Computed values

At the r²SCAN+U level, Li4Co2Si3O10 [C2/c, no. 15] shows a unit cell volume of 815.5 Å³ and a number of atoms in the cell of 76.

At the DFT (r2SCAN) level, WTeO6 [P4mm, no. 99] shows a volume of the conventional unit cell of 108.2 Å³, a number of formula units Z of 1 and a volume per atom of 13.52 Å³.

At the DFT (r2SCAN) level, WMo3 [R-3m, no. 166] shows a unit cell volume (hexagonal axes) of 189.2 Å³ and a number of atoms in the cell of 12.

At the hybrid DFT (HSE06) level, Si3C [P-3m1, no. 164] shows a unit cell volume of 117.2 Å³, a number of atoms in the cell of 8 and a volume per atom of 14.65 Å³.

According to SOGGA, Ga5Al2As3Sb4 [R3m, no. 160] has a unit cell volume (hexagonal axes) of 1086 Å³ and a number of formula units Z of 3.

According to PET-OMat-S (machine-learned potential), GeSiO4 [Pmn2_1, no. 31] has a cell volume V of 106.6 Å³ and a number of formula units Z of 2.

At the DFT (r2SCAN) level, Nb2W3Mo2 [R-3m, no. 166] shows a volume of the unit cell (hexagonal axes) of 342.5 Å³ and a number of formula units Z of 3.

According to DFT (r2SCAN), Ga2TiO5 [Cmcm] has a unit cell volume of 354.9 Å³ and a number of formula units Z of 4.

According to r²SCAN+rVV10, CsAgBr2 [I-4m2] has a unit cell volume (Z = 2) of 270.1 Å³.

At the DFT (LDA) level, ZrReS2Te2 [P-6m2, no. 187] shows a unit cell volume of 130.9 Å³ and a number of atoms in the cell of 6.

According to r²SCAN+SOC, Mg3GeN [Pm-3m, no. 221] has a cell volume V of 76.06 Å³, a number of atoms in the cell of 5 and a volume per atom of 15.21 Å³.

According to SevenNet-0 (machine-learned potential), Zn2WMoN4 [P-6m2, no. 187] has a volume of the conventional unit cell of 77.42 Å³, a number of formula units Z of 1 and a volume per atom of 9.677 Å³.